Simulation summary

[r2SCAN+rVV10] CdMnAl4Se8 in P-4: CBM effective mass = 0.42 m_0